r2SCAN meta-GGA gives trigonal silver(I) dicyanamide (remark: doubtful: two programs disagree under PBEsol) a conventional cell volume of 257.5 Å³ and a number of formula units Z of 3.

r2SCAN+rVV10 gives Ac2 La1 Rb3 Se6 (C2/m) a unit cell volume of 843.6 Å³ and a number of atoms in the cell of 24.

r2SCAN+rVV10 predicts that Ba1 Pd1 Sr1 (R3m) has a unit cell volume (hexagonal axes) of 373.9 Å³ and a number of atoms in the cell of 9.

r2SCAN meta-GGA gives Eu1 Li1 P1 (P63/mmc) a conventional cell volume (Z = 2) of 123.7 Å³.

MACE-MPA-0+D3(BJ) (machine-learned potential) gives In1 N6 Sc3 Y2 (Cm) a volume of the unit cell of 300.3 Å³, a number of formula units Z of 2 and a volume per atom of 12.51 Å³.

r2SCAN+D3(BJ) gives Mo3 S6 Se4 W2 (Cm) a unit cell volume of 568.9 Å³ and a number of atoms in the cell of 30.

HISS predicts that full-Heusler HfNi2Sn has a unit cell volume of 238.9 Å³, a number of formula units Z of 4 and a volume per atom of 14.93 Å³.

N12 gives Al3 B2 P4 Sb1 (R3m) a cell volume (hexagonal axes) of 511.5 Å³ and a number of atoms in the cell of 30.

GGA-PBEsol gives KNaZn2Sb2 (P-3m1) a unit cell volume (6 atoms) of 166.4 Å³.

rVV10 predicts that At1 O2 Sb1 (Cmcm) has a volume of the unit cell of 346.7 Å³ and a number of atoms in the cell of 16.

PET-OMat-S (machine-learned potential) gives Ir4 Ru1 (I4/m) a unit cell volume (Z = 2) of 143.4 Å³.

GGA-PBEsol gives Hf3ScGe4Sb4 (P-1) a conventional cell volume of 487.6 Å³ and a number of formula units Z of 2.